Simulation summary

Ac5GeTe4 [I4/m, no. 87]
functional: PBEsol
cell volume (Z = 2): 713.2 Å³

Mg4PbS3Se2 [Imm2, no. 44]
functional: PBEsol
cell volume (20 atoms): 521.3 Å³